Computed values

At the sX-LDA level, HfPdAgAl in F-43m shows a volume of the conventional unit cell of 259.1 Å³ and a number of atoms in the cell of 16.

At the r²SCAN+D3(BJ) level, AsGaSe2Te in #160 shows a volume of the unit cell (hexagonal axes, 15 atoms) of 363.6 Å³ and a volume per atom of 24.24 Å³.

At the DFT (PBEsol) level, Ga2IrRuY in #119 shows a volume of the conventional unit cell of 174.8 Å³, a number of atoms in the cell of 10 and a volume per atom of 17.48 Å³.

According to r²SCAN+rVV10, Tl4PoO in #11 has a cell volume of 369.2 Å³ and a number of formula units Z of 2.

At the DFT (r2SCAN) level, CoB in #63 shows a cell volume V of 61.08 Å³, a number of formula units Z of 4 and a volume per atom of 7.635 Å³.

According to DFT (PBEsol), KLiAl2S4 in I-4 has a unit cell volume of 354.1 Å³ and a number of formula units Z of 2.

According to DFT (r2SCAN), CuSr4O5 in #166 has a unit cell volume (hexagonal axes, Z = 3) of 522.3 Å³.

At the MACE-MPA-0 (machine-learned potential) level, PbMg3Ag4Pt4 in #25 shows a volume of the conventional unit cell of 228.6 Å³, a number of atoms in the cell of 12 and a volume per atom of 19.05 Å³.

According to PET-MAD-S 1.6 (machine-learned potential), Ge5Si3C2 in #8 has a cell volume V of 338.9 Å³, a number of formula units Z of 2 and a volume per atom of 16.95 Å³.

At the BLYP level, CoPtB in Ima2 shows a volume of the unit cell of 138.4 Å³ and a number of formula units Z of 4.

At the DFT (r2SCAN) level, Sc10As3Se3 in #189 shows a conventional cell volume of 308.8 Å³ and a number of atoms in the cell of 16.

At the DFT (r2SCAN) level, VCu2Ge in I4/mmm shows a volume of the unit cell of 103.4 Å³, a number of atoms in the cell of 8 and a volume per atom of 12.93 Å³.

According to DFT (r2SCAN), CdK2SiS4 in #5 has a unit cell volume of 420.7 Å³ and a number of atoms in the cell of 16.

At the MACE-MPA-0 (machine-learned potential) level, hexagonal ZrP shows a conventional cell volume (Z = 4) of 149.0 Å³.

According to PET-MAD-S 1.6+D3(BJ) (machine-learned potential), Ca4CBr4 in #139 has a volume of the conventional unit cell (Z = 2) of 438.0 Å³.

At the DFT (r2SCAN) level, Ru3CuO12 in #161 shows a cell volume (hexagonal axes, 96 atoms) of 1742 Å³.